Computed values

[r2SCAN+U] CoF2 [Pa-3], at 600 K: cubic forces at classical thermal displacements percent of harmonic = 28, four phonon percent of heat carrying phonons scattering = 13, tunnelling percent of conductivity = 23
[r2SCAN+rVV10] Na2EuMgSb2 [Pmc21]: band centre from the valence band top (filled shells, Sb 5p) = -2.47 eV